First-principles data

formula & space group & theory & unit-cell volume (10 atoms) [Å³] & volume per atom [Å³] \\
\hline
Nb$_2$Se$_3$ & P2$_1$/m & r2SCAN & 206.3 & 20.63 \\